{"formula": "YTa6Sn6 intermetallic", "sg": "P6/mmm", "xc": "DFT-r2SCAN", "5p orbital population per Sn atom (occupied states)": 2.8, "centre of gravity of the occupied Sn 5p states with respect to the Fermi energy [eV]": -3.08}
{"formula": "indium gallium oxide In7GaO12", "sg": "C2/c", "case": "(1 1 0) face, top layer InO3, then 2 In, from the bulk band edges", "xc": "DFT-HSE06", "surface electron affinity [eV]": 4.21}